Simulation summary

| compound | space group | case | functional | result |
|---|---|---|---|---|
| ordered Ta₀.₇₅Nb₀.₂₅Te₂ | R-3m, #166 | - | r2SCAN+rVV10 | single-layer thickness (outermost atoms, center to center) 3.62 angstrom; interlayer distance in the bulk crystal 7.04 angstrom; shortest interlayer contact 4.02 angstrom |
| KNaWCl6 | P-31c | - | r2SCAN+U+rVV10 | site-averaged W spin moment (incl. induced contributions) 2 μ_B |
| Ag3SF2 | Immm | (010) surface, 9.8 Å film | HSE | calculated VBM–CBM gap 0.00 eV |
| intermetallic Mg₆Ni₅ | Immm, #71 | - | r²SCAN | CIELAB lightness 77; CIE a* 9; b* 8; C* (CIELAB color) 12 |